DFT results

At the r2SCAN meta-GGA level, IrLaO$_{6}$Rh (P$\bar{3}$1c, #163) (absolute temperature 300 K) shows a cubic force at classical thermal amplitudes (% of harmonic) of 16, a percentage share of four-phonon interactions in the scattering of heat-conducting phonons of 6 and a wave-like tunneling share of κ$_{L}$ in percent of 5.

At the HSE06+D3 level, NaGeTaO5 (C2/c) shows a net magnetization of 0.00 μB/atom.

According to r2SCAN meta-GGA, Cu2ZnGeSeS3 (Cm) has a net magnetization of 0.00 μB/atom.

At the r2SCAN with HSE06 band edges level, the calcium/CdZnTe$_{2}$ (110) interface (remark: this method failed a lab check: a barrier's change between two contacts on one III–V crystal; this method failed a lab check: a barrier's change between two nitrides or other such compounds on Si or Ge) shows a barrier height Φ$_{Bn}$ of 0.11 eV and a barrier height Φ$_{Bp}$ of 1.36 eV.

According to r2SCAN+rVV10 and r2SCAN, digallium pentatelluride (Ga$_{2}$Te$_{5}$) (Cc, #9) has a stiffness coefficient c$_{46}$ of 0.0 GPa.

At the HSE06 with spin–orbit coupling level, BaP$_{2}$SrZn (Cmc2$_{1}$, #36) shows an undoped electrical conductivity over relaxation time along the a axis at 600 K of 3.1e-05 ×10¹⁸ per Ω m s, an undoped electrical conductivity over relaxation time along the a axis at 900 K of 0.0040 ×10¹⁸ per Ω m s, an intrinsic σ/τ along b at 600 K of 6.8e-06 ×10¹⁸ per Ω m s, an intrinsic σ/τ along b at 900 K of 0.00077 ×10¹⁸ per Ω m s, a σ$_{cc}$/τ at zero doping and T = 600 K of 9.3e-06 ×10¹⁸ per Ω m s and a σ$_{cc}$/τ at zero doping and T = 900 K of 0.0014 ×10¹⁸ per Ω m s.

According to r2SCAN meta-GGA, AuCuTa$_{2}$ (Pmm2, #25) has a wavelength at the reflectance minimum of 610 nm and a R at the reflectance dip of 50 %.

According to r2SCAN meta-GGA, BaLa$_{2}$O$_{7}$W (P2$_{1}$/c, #14) has a ΔE$_{f}$ of -3.28 eV per atom.

According to r2SCAN+rVV10, As$_{6}$Ce$_{2}$Sr$_{3}$Zr (C2/m, #12) has a CBM effective mass of 14.00 m_e.

According to r2SCAN meta-GGA, Lu$_{3}$S$_{2}$Se (P$\bar{3}$m1, #164) has a r2SCAN superconducting gap anisotropy on the Fermi surface of 54 %, a r2SCAN superconducting coherence length in the clean limit of 82 nm, a clean-limit London penetration depth (r2SCAN) of 51 nm, a twice the first moment of the Eliashberg function α²F(ω) in r2SCAN of 174 meV² and an Allen–Dynes logarithmic average frequency of 8.5 meV.

According to r2SCAN meta-GGA, BaFeN3 (Pmc21) has an atomic volume of 17.5 Å^3/atom.

According to r2SCAN+rVV10, C$_{4}$CrHfTa$_{2}$ (C2/m, #12) has a net magnetization of 0.30 μB/atom.

According to r2SCAN+rVV10, Cl$_{8}$H$_{2}$KRe (P$\bar{1}$, #2) has a number of electrons in occupied 3p states per K atom of 6.0, an occupied K 3p band centre relative to the VBM of -12.62 eV, a number of electrons in occupied 5d states per Re atom of 4.8, an occupied Re 5d band centre relative to the VBM of -3.77 eV, a number of electrons in occupied 1s states per H atom of 0.4 and an occupied H 1s band centre relative to the VBM of -5.99 eV.

According to HSE06 hybrid DFT, Cs4AsO3 (R-3m) has a computed bandgap energy of 0.00 eV.

At the r2SCAN+rVV10 level, KTl₂PrI₆ (R3, no. 146) shows an electron DOS effective mass of 5.4 m_e, an effective DOS N$_{c}$ (T = 300 K) of 3.2e+20 per cm³, an energy separation to the next conduction band of 0.00 eV, an effective mass (holes) of 1.3 m_e, a valence-band density-of-states effective mass of 1.2 m_e and an effective density of states in the valence band at 300 K of 3.4e+19 per cm³.

At the r2SCAN meta-GGA level, C$_{5}$CrMo$_{2}$Zr$_{2}$ (R3m, #160) (-2% [0001] uniaxial strain) shows a mean strain normal to the load axis of 0.497 %.